DFT results

According to DFT-LDA, CsAgO2 (Pmmm) has a cell volume V (4 atoms) of 72.16 Å³ and a volume per atom of 18.04 Å³.

At the MACE-MPA-0 (machine-learned potential) level, PdNiGe2 (Pmn21, orthorhombic) shows a unit cell volume (8 atoms) of 121.2 Å³.

At the r²SCAN+rVV10 level, YAlSeS2 (Pnma, orthorhombic) shows a conventional cell volume of 404.2 Å³, a number of formula units Z of 4 and a volume per atom of 20.21 Å³.

According to GFN1-xTB (tight binding), Ga5NP4 (R3m, rhombohedral) has a cell volume V (hexagonal axes, 30 atoms) of 622.2 Å³.

At the GGA-PBEsol level, SnGe (P-6m2, hexagonal) shows a unit cell volume of 114.3 Å³ and a number of atoms in the cell of 4.

According to r²SCAN, W2AlSi3 (P4mm, tetragonal) has a unit cell volume of 82.92 Å³ and a number of formula units Z of 1.

At the r²SCAN+rVV10 level, C2H4B7N7 (Pm) shows a cell volume V (40 atoms) of 327.6 Å³.

At the rVV10 level, Al2HfN2 (R-3m) shows a volume of the conventional unit cell (hexagonal axes, 15 atoms) of 176.2 Å³ and a volume per atom of 11.75 Å³.